First-principles data

NbMn4Pt [F-43m] | r²SCAN | magnetic moment 0.00 μB per atom
ScAu7Zn5 [Imm2] | r²SCAN | permittivity at 633 nm (ε1) -14 | permittivity at 633 nm (ε2) 17
cubic PtRu3 [Pm-3m, No. 221] | PBEsol+DMFT | calculated band gap 0.00 eV
orthorhombic MnO6Pt3 [Cmmm, No. 65] | r²SCAN+U shifted to the HSE06 gap | refractive index at 589 nm (along a) 3.23 | refractive index at 589 nm (along b) 3.36 | refractive index at 589 nm (along c) 2.67
MgZn4O5 [P3m1] | r²SCAN | lattice thermal conductivity in its best direction at 300 K by the Boltzmann equation in r2SCAN 35.90 W/(m K)
tetragonal FrLiSe [P4/nmm, No. 129] | r²SCAN+rVV10 | electron effective mass 0.25 electron masses
tetragonal Nb3Te2 [I4/mmm, No. 139] | PBEsol+DMFT at 600 K with a fixed double counting | magnetic ions' share of the states at the poorer edge of the gap by DMFT, taken as 0 if there is no gap or a wide band sets it 0.00 %
orthorhombic FeN4Ti6 [Cmcm, No. 63] | r²SCAN+rVV10 | magnetic moment 0.00 μB per atom
monoclinic C3ScTiW2 [Cm, No. 8] | r²SCAN | elastic constant (C46) -6.6 GPa
hexagonal CFKO3Zn [P-6c2, No. 188] | r²SCAN | nearest neighbours (C–O) 1.28 Å | nearest neighbours (Zn–O) 1.99 Å | nearest neighbours (Zn–F) 2.09 Å | nearest neighbours (K–O) 2.76 Å
monoclinic Ag4AlGa3 [C2/m, No. 12] | r²SCAN | states at the Fermi level 0.30 per eV per atom
triclinic F12NiRh2 [P-1, No. 2] | HSE06 | sizes of the largest moments within atomic spheres (Ni) 1.75 μB | sizes of the largest moments within atomic spheres (Rh) 1.00 μB | sizes of the largest moments within atomic spheres (F) 0.21 μB
monoclinic Al5InSb6 [Pm, No. 6], biaxially strained by -0.5% in the (001) plane | HSE06@PBE | calculated band gap 1.60 eV
hexagonal La5OSn3 [P63/mcm, No. 193] | r²SCAN | states at the Fermi level 0.47 per eV per atom
rhombohedral BaMo2O8Tl2 [R-3m, No. 166] | r²SCAN | volume 18.0 Å³ per atom
rhombohedral Ag3Br6Lu [R3, No. 146], lattice parameters set to Na3LuBr6 values | r²SCAN | lowest optical phonon at the zone centre (negative if imaginary) 18.97 cm⁻¹ | mean electronic relative permittivity 3.805 | long-wavelength refractive index (mean over directions) 1.951 | birefringence (extraordinary less ordinary index) -0.211